Computed values

According to r²SCAN, hexagonal Ba-Ga-Bi compound Ba₆GaBi₂ (P6̄2m, #189) has a cell volume V of 392.4 Å³ and a number of formula units Z of 1.
According to AM05, spinel ZnIn2O4 (Fd-3m) has a cell volume V of 725.8 Å³ and a number of formula units Z of 8.
At the r²SCAN level, NaTeO3 (R3) shows a cell volume V (hexagonal axes, 30 atoms) of 377.4 Å³ and a volume per atom of 12.58 Å³.
According to r2SCAN+rVV10, rhombohedral sodium lithium beryllium arsenide (Na₂LiBe₃As₃) (R3m, #160) has a cell volume V (hexagonal axes, 27 atoms) of 487.4 Å³.
At the r²SCAN level, rhombohedral ordered Hg₀.₅Zn₀.₅S (R3m, #160) shows a cell volume V (hexagonal axes) of 271.8 Å³ and a number of atoms in the cell of 12.
According to r²SCAN, tetragonal niobium beryllium arsenide (Nb₄BeAs) (P4/mcc, #124) has a cell volume V of 191.3 Å³ and a number of formula units Z of 2.
According to PBEsol, NbRuSi (P-6m2) has a cell volume V of 43.66 Å³, a number of formula units Z of 1 and a volume per atom of 14.55 Å³.
According to r2SCAN+rVV10, rhombohedral Ca₂Bi₁₂Se₇S₁₄ (R3̄, #148) has a cell volume V (hexagonal axes, Z = 3) of 2805 Å³ and a volume per atom of 26.71 Å³.